Compound  Symmetry  Functional  Result
triclinic Ta2NiO4Se2  P-1, triclinic  r²SCAN+rVV10  calculated smallest direct band-gap energy Eg,dir 0.60 eV
monoclinic RbNaIn2Br4  P2/m, monoclinic  HSE06  calculated smallest direct band-gap energy Eg,dir 2.93 eV; calculated energy gap including spin-orbit interaction 2.89 eV
orthorhombic Ba3SnSe4Cl2  Cmc21, orthorhombic  r2SCAN  calculated smallest direct band-gap energy Eg,dir 2.54 eV
cubic Ca2TiSiO6  Fm-3m, cubic  HSE06  calculated smallest direct band-gap energy Eg,dir 4.08 eV; calculated energy gap including spin-orbit interaction 4.06 eV